Computed values

With r2SCAN+rVV10, we obtain for NiTh2As2Po4 [Amm2, orthorhombic] an E_f of -0.80 eV/atom. Calculations on HfBaTe3 [Pnma, orthorhombic] with r2SCAN+rVV10 yield a magnetic moment of 0.00 μB/atom. With r2SCAN meta-GGA, we obtain for SnHfO4 [P2/c, monoclinic] a magnetic moment of 0.00 μB/atom. Calculations on LiCrO2 [Fd-3m] with r2SCAN meta-GGA yield a ρ_calc of 4.37 g/cm3, a formation energy with respect to competing phases of -127 meV atom⁻¹ and an E_coh per atom of 5.11 eV/atom. Calculations on RuMnVGe [F-43m, cubic] with r2SCAN meta-GGA yield a ρ_calc of 9.27 g/cm3, an E_coh per atom of 4.81 eV/atom and an electronic DOS g(EF) of 0.14 per eV per atom. With DFT (PBE), we obtain for ReSc [Pm-3m, cubic] a magnetic moment of 0.00 μB/atom. Calculations on GaBPSb [P3m1] (+2% biaxial strain in the (0001) plane) with DFT (PBEsol) yield a lowest zone-center optical phonon frequency (negative if imaginary) of 71.83 cm⁻¹, an isotropic average of the lattice thermal conductivity tensor at 300 K of 57.88 W/mK, a lattice contribution to the thermal conductivity normal to the c axis at 300 K of 62.74 W/mK, a c-axis κ_lat at 300 K of 48.15 W/mK and a Tr(κL)/3 at 300 K with zero isotopic mass variance of 60.78 W/mK. Calculations on CdAlSbSe [Pmn21] with HSE06 hybrid DFT yield a calculated energy gap of 1.48 eV. Calculations on ramsdellite MnO2 with r2SCAN meta-GGA yield a maximum altermagnetic splitting ΔE_max of 0.22 eV, a mean altermagnetic band splitting of 0.021 eV and an E(lowest non-altermagnetic order) − E(lowest altermagnetic order) of 0.9 meV per magnetic atom. With DFT (PBE), we obtain for PbIr3RhB4 [P-1, triclinic] a rigidity modulus of 70 GPa and an elastic modulus of 189 GPa. Calculations on defect chalcopyrite Ga2ZnS4 with DFT (PBE) yield an average volume per atom of 21.6 A^3/atom. With GW (G0W0@PBE), we obtain for SrS [Fm-3m] (on the lattice of CaS) a calculated energy gap of 3.27 eV. Experimentally, unstrained SrS (face-centred cubic, Fm-3m) has a band gap of 4.3 eV. With r2SCAN meta-GGA, we obtain for NbIrGe [Pnma] a ρ_calc of 12.71 g/cm3, a formation energy with respect to competing phases of 138 meV atom⁻¹, an E_coh per atom of 6.40 eV/atom and an electronic DOS g(EF) of 0.20 per eV per atom. With DFT-LDA, we obtain for Ga3Sr3SiGe2H3 [R3, rhombohedral] a mixing energy relative to SrGaGeH and SrGaSiH in the P3m1 structure of 0.097 meV atom⁻¹. Calculations on Ba3SrSn3Si [Imm2] with DFT (PBEsol) yield an average volume per atom of 35.0 A^3/atom. Calculations on NiLaC2 [Amm2, orthorhombic] with r2SCAN meta-GGA yield a ρ_calc of 6.61 g/cm3, an E_coh per atom of 6.30 eV/atom and an electronic DOS g(EF) of 0.506 per eV per atom.